{"formula": "SrP2", "sg": "P2_1/c", "xc": "r2SCAN + spin-orbit coupling", "remark": "The undoped crystal's own electrons and holes change the coefficient by 10 μV/K or more up to 10¹⁸ per cm³ at 900 K, and the second set's often at heavier doping and lower temperature too. Those values hang on the gap, and on giving electrons and holes the same relaxation time. r2SCAN usually makes a gap too narrow. HSE06 gives these bands a gap of 1.44 eV", "intrinsic S at 600 K [μV/K]": -193, "intrinsic S at 900 K [μV/K]": -131}
{"formula": "Sn3Ba5", "sg": "I4/mcm", "xc": "HSE06 + spin-orbit coupling", "intrinsic S at 300 K [μV/K]": 47, "intrinsic S at 600 K [μV/K]": 41, "intrinsic S at 900 K [μV/K]": 28}
{"formula": "CuDyGe", "sg": "P6_3mc", "xc": "r2SCAN + spin-orbit coupling", "remark": "The undoped crystal's own electrons and holes change the coefficient by 10 μV/K or more up to 10²¹ per cm³ at 300 K, up to 10²¹ at 600 K and up to 10²¹ at 900 K, and the second set's often at heavier doping and lower temperature too. Those values, of which some even have their sign reversed, hang on the overlap, and on giving electrons and holes the same relaxation time. r2SCAN can close a real gap. In the DFT code and without spin-orbit coupling, HSE06 gives these bands no gap", "intrinsic S at 300 K [μV/K]": -17, "intrinsic S at 600 K [μV/K]": -27, "intrinsic S at 900 K [μV/K]": -29}
{"formula": "CaAs2", "sg": "P2_1/m", "xc": "r2SCAN + spin-orbit coupling", "remark": "The undoped crystal's own electrons and holes change the coefficient by 10 μV/K or more up to 10¹⁹ per cm³ at 300 K, up to 10¹⁹ at 600 K and up to 10²⁰ at 900 K, and the second set's often at heavier doping and lower temperature too. Those values, of which some even have their sign reversed, hang on the overlap, and on giving electrons and holes the same relaxation time. r2SCAN can close a real gap", "intrinsic S at 600 K [μV/K]": -28, "intrinsic S at 900 K [μV/K]": -40}
{"formula": "Sb3SeS3", "sg": "P-1", "xc": "HSE06 + spin-orbit coupling", "Seebeck coefficient S of the undoped material at 300 K along the principal axis of lowest conductivity [μV/K]": 22, "Seebeck coefficient S of the undoped material at 600 K along the principal axis of lowest conductivity [μV/K]": 39, "Seebeck coefficient S of the undoped material at 900 K along the principal axis of lowest conductivity [μV/K]": 47}
{"formula": "InAsS", "sg": "P2_1/m", "xc": "r2SCAN + spin-orbit coupling", "remark": "The undoped crystal's own electrons and holes change the coefficient by 10 μV/K or more up to 10²⁰ per cm³ at 300 K, up to 10²⁰ at 600 K and up to 10²⁰ at 900 K, and the second set's often at heavier doping and lower temperature too. Those values, of which some even have their sign reversed, hang on the overlap, and on giving electrons and holes the same relaxation time. r2SCAN can close a real gap. HSE06 gives these bands no gap", "undoped thermopower at 900 K with ∇T along the direction of best electrical conduction [μV/K]": 57, "thermoelectric power of the undoped crystal along its second-best conducting axis at 600 K [μV/K]": -147, "thermoelectric power of the undoped crystal along its second-best conducting axis at 900 K [μV/K]": -176}
{"formula": "AsP3", "sg": "Cm", "xc": "HSE06 + spin-orbit coupling", "undoped thermopower at 300 K with ∇T along the direction of best electrical conduction [μV/K]": 564, "undoped thermopower at 600 K with ∇T along the direction of best electrical conduction [μV/K]": 316, "undoped thermopower at 900 K with ∇T along the direction of best electrical conduction [μV/K]": 230, "thermoelectric power of the undoped crystal along its second-best conducting axis at 300 K [μV/K]": -964, "thermoelectric power of the undoped crystal along its second-best conducting axis at 600 K [μV/K]": -562, "thermoelectric power of the undoped crystal along its second-best conducting axis at 900 K [μV/K]": -429}
{"formula": "GaCaSrGeN", "sg": "P2_1/m", "xc": "HSE06 + spin-orbit coupling", "undoped thermopower at 300 K with ∇T along the direction of best electrical conduction [μV/K]": 594, "undoped thermopower at 600 K with ∇T along the direction of best electrical conduction [μV/K]": 334, "undoped thermopower at 900 K with ∇T along the direction of best electrical conduction [μV/K]": 252, "thermoelectric power of the undoped crystal along its second-best conducting axis at 300 K [μV/K]": -453, "thermoelectric power of the undoped crystal along its second-best conducting axis at 600 K [μV/K]": -287, "thermoelectric power of the undoped crystal along its second-best conducting axis at 900 K [μV/K]": -223}
{"formula": "HoP", "sg": "Fm-3m", "xc": "r2SCAN + spin-orbit coupling", "remark": "The undoped crystal's own electrons and holes change the coefficient by 10 μV/K or more up to 10²⁰ per cm³ at 300 K, up to 10²¹ at 600 K and up to 10²¹ at 900 K, and the second set's often at heavier doping and lower temperature too. Those values, of which some even have their sign reversed, hang on the overlap, and on giving electrons and holes the same relaxation time. r2SCAN can close a real gap. In the DFT code and without spin-orbit coupling, HSE06 gives these bands no gap", "intrinsic S at 300 K [μV/K]": -4, "intrinsic S at 600 K [μV/K]": -9, "intrinsic S at 900 K [μV/K]": -13}
{"formula": "PbAgLa", "sg": "P6_3mc", "xc": "r2SCAN + spin-orbit coupling", "remark": "The undoped crystal's own electrons and holes change the coefficient by 10 μV/K or more up to 10²⁰ per cm³ at 300 K, up to 10²⁰ at 600 K and up to 10²⁰ at 900 K, and the second set's often at heavier doping and lower temperature too. Those values, of which some even have their sign reversed, hang on the overlap, and on giving electrons and holes the same relaxation time. r2SCAN can close a real gap", "intrinsic Seebeck coefficient along the a axis at 300 K [μV/K]": -32, "intrinsic Seebeck coefficient along the a axis at 600 K [μV/K]": -33, "intrinsic Seebeck coefficient along the a axis at 900 K [μV/K]": -25, "intrinsic Scc(300 K) [μV/K]": -84, "intrinsic Scc(600 K) [μV/K]": -100, "intrinsic Scc(900 K) [μV/K]": -81}
{"formula": "Ni2TiMgSb2", "sg": "I-42d", "xc": "HSE06 + spin-orbit coupling", "intrinsic Seebeck coefficient along the a axis at 300 K [μV/K]": -101, "intrinsic Seebeck coefficient along the a axis at 600 K [μV/K]": -47, "intrinsic Seebeck coefficient along the a axis at 900 K [μV/K]": -3, "intrinsic Scc(300 K) [μV/K]": 798, "intrinsic Scc(600 K) [μV/K]": 353, "intrinsic Scc(900 K) [μV/K]": 241}
{"formula": "PtLi2H2", "sg": "Immm", "xc": "r2SCAN + spin-orbit coupling", "remark": "The undoped crystal's own electrons and holes change the coefficient by 10 μV/K or more up to 10²¹ per cm³ at 300 K, up to 10²¹ at 600 K and up to 10²¹ at 900 K, and the second set's often at heavier doping and lower temperature too. Those values hang on the overlap, and on giving electrons and holes the same relaxation time. r2SCAN can close a real gap. HSE06 gives these bands no gap", "intrinsic Seebeck coefficient along the a axis at 300 K [μV/K]": 15, "intrinsic Seebeck coefficient along the a axis at 600 K [μV/K]": 29, "intrinsic Seebeck coefficient along the a axis at 900 K [μV/K]": 38, "undoped b-axis Seebeck coefficient at 300 K [μV/K]": -5, "undoped b-axis Seebeck coefficient at 600 K [μV/K]": -10, "undoped b-axis Seebeck coefficient at 900 K [μV/K]": -16}